First-principles data

crystal & space group & method & remark & result \\
\hline
a-Al0.46Pb0.23Ge0.16Zr0.15O1.54 & - & r²SCAN+rVV10 & a learned potential made the glass & phonon entropy at 300 K 2.38 k_B per atom; zero-point energy (ZPE) 74.9 meV/atom \\
Si11Ti33Zr56 metallic glass & - & r2SCAN & a learned potential made the glass & density of states at the Fermi level 1.1 per eV per atom; bare electronic specific heat coefficient 3.1 ×10⁻⁴ k_B/K per atom \\
Ba7NP3 & Cmcm & r²SCAN+rVV10 & - & E_above_hull 40 meV/atom; cohesive energy 3.82 eV per atom; density of states at the Fermi level 0.27 per eV per atom; unrenormalized Sommerfeld coefficient γ_0 7.0 mJ/(mol K²); density ρ 4.68 g/cm3 \\
bismuth aluminum sulfide (BiAlS3) & P21/m & PBEsol & - & lowest ω_opt(Γ) (< 0 if imaginary) 43.14 cm-1; average high-frequency dielectric constant 9.107; mean linear expansion coefficient α at 300 K 9.237 ppm/K; Grüneisen coefficient at a temperature of 300 K 0.696; C_p(300 K) 113.75 J/(mol K); absolute entropy at 298.15 K 154.85 J/(mol K) \\